Computed values

[r2SCAN+D3(BJ)] monoclinic Li1 S7 Se1 (space group Cm): cell volume (Z = 2) = 379.8 Å³
[DFT-PBEsol] monoclinic Ge1 Se1 Sn1 Te1 (space group Pm): unit cell volume = 108.2 Å³, number of atoms in the cell = 4
[RPBE] MnP-type PdGe (space group Pnma): cell volume V (Z = 4) = 135.9 Å³
[DFT-PBEsol] Ni2BiSbAsP (space group P21): unit cell volume = 211.1 Å³, number of atoms in the cell = 12
[PET-MAD-S 1.6+D3(BJ) (machine-learned potential)] orthorhombic Br1 Cl1 I2 Mg1 Na2 (space group Immm): unit cell volume = 417.1 Å³, number of atoms in the cell = 14
[DFT-r2SCAN] alpha′-CoFe: unit-cell volume = 22.83 Å³, number of formula units Z = 1
[r2SCAN+SOC] hexagonal Ag2 Ba1 (space group P6/mmm): volume of the unit cell = 89.35 Å³, number of atoms in the cell = 3, volume per atom = 29.78 Å³
[MACE-MPA-0 (machine-learned potential)] PtCu5 (space group C2/m): unit cell volume = 152.7 Å³, number of atoms in the cell = 12
[r2SCAN+rVV10] trigonal Cd5 S1 Se4 (space group P3m1): conventional cell volume = 554.2 Å³, number of atoms in the cell = 20
[DFT (LDA)] rhombohedral Bi1 C2 V1 (space group R3m): unit cell volume (hexagonal axes, Z = 3) = 195.4 Å³, volume per atom = 16.29 Å³
[DFT-r2SCAN] tetragonal Ba2 O6 Pb1 Ti1 (space group P4/mmm): cell volume (10 atoms) = 142.5 Å³
[DFT-r2SCAN] orthorhombic aluminium sulfide (space group Pnma): unit cell volume (Z = 4) = 413.6 Å³
[DFT-r2SCAN] triclinic F6 Rh1 Sr1 (space group P-1): volume of the conventional unit cell = 101.8 Å³, number of formula units Z = 1
[B3LYP] monoclinic B1 I1 Mg2 N2 (space group C2/c): unit cell volume = 405.5 Å³, number of atoms in the cell = 24
[DFT-r2SCAN] tetragonal Ba1 La2 S5 Zn1 (space group I4/mcm): unit cell volume (36 atoms) = 877.0 Å³
[DFT-r2SCAN] SnGe (space group R3m): unit cell volume (hexagonal axes) = 869.0 Å³, number of formula units Z = 15
[MACE-MPA-0 (machine-learned potential)] monoclinic Hf1 Mg1 O7 Si2 (space group C2): unit-cell volume (Z = 2) = 259.8 Å³
[r2SCAN+rVV10] K2AgBS3 (space group P-1): unit cell volume (14 atoms) = 344.3 Å³, volume per atom = 24.59 Å³
[r2SCAN+U] rhombohedral B6 Bi1 Fe1 O18 Sr6 (space group R-3): unit-cell volume (hexagonal axes) = 1205 Å³, number of formula units Z = 3
[rSCAN] trigonal B2 P1 Sb1 (space group P3m1): volume of the unit cell (Z = 1) = 59.09 Å³
[r2SCAN+D4] tolbachite (cupric chloride): cell volume = 129.8 Å³, number of atoms in the cell = 6
[rVV10] monoclinic Se1 Sn1 Te7 Zr3 (space group Pm): conventional cell volume (12 atoms) = 382.6 Å³, volume per atom = 31.89 Å³
[GFN1-xTB (tight binding)] trigonal As1 Ga6 P5 (space group P3m1): volume of the conventional unit cell (12 atoms) = 272.8 Å³
[DFT-PBEsol] WC-type tantalum arsenide: cell volume V = 34.12 Å³, number of formula units Z = 1, volume per atom = 17.06 Å³